formula  space group  functional  result
RbAlS2  Ama2  DFT (LDA)  volume of the conventional unit cell 460.0 Å³; number of atoms in the cell 16
barium tetrafluorostannate  P4/nmm  r2SCAN+U  volume of the unit cell 208.7 Å³; number of atoms in the cell 12
Y2Zn3Bi4  P6_3/mmc  DFT-r2SCAN  unit cell volume 523.8 Å³; number of atoms in the cell 18
strontium disilicide  P4_332  PET-MAD-S 1.6 (machine-learned potential)  conventional cell volume 279.0 Å³; number of atoms in the cell 12
C2H6P10S2  P-1  HSE06+D3(BJ)  unit-cell volume (20 atoms) 282.1 Å³
monoclinic silver orthovanadate  -  DFT-r2SCAN  volume of the unit cell 469.4 Å³; number of formula units Z 4
ZrMoS4  P2/m  optB88-vdW  cell volume (Z = 1) 119.1 Å³
Zr5Sn3C  P6_3/mcm  DFT-PBEsol  cell volume V 353.5 Å³; number of formula units Z 2; volume per atom 19.64 Å³
sanmartinite (zinc tungstate)  -  DFT-r2SCAN  unit cell volume (12 atoms) 131.6 Å³; volume per atom 10.97 Å³
ordered Cd0.5Hg0.5Se  R-3m  SCAN+rVV10  unit cell volume (hexagonal axes) 276.6 Å³; number of atoms in the cell 12; volume per atom 23.05 Å³
OsS2  Pnnm  PET-OMAD-S+D3(BJ) (machine-learned potential)  volume of the conventional unit cell (Z = 2) 89.17 Å³
NaScSe2  R-3m  AM05  unit cell volume (hexagonal axes) 274.3 Å³; number of formula units Z 3; volume per atom 22.86 Å³